First-principles data

HSE06 hybrid DFT run on InSbSeTe2 (Cm), on the lattice of BiSbSeTe2 (remark: doubtful: the step to a band edge, which was taken from another method's bands, may not hold here) finished: computed energy gap = 0.46 eV
r2SCAN meta-GGA run on NiErH₃ (Pm3̄m) (remark: 4f levels left out) finished: computed energy gap = 0.00 eV